Computed values

We ran r2SCAN on cuspidine-type Pr₄Ga₂O₉ and found that its O 2p orbital occupancy per atom is 4.9 and its DOS-weighted average of E − E_VBM over occupied O 2p states is -1.38 eV.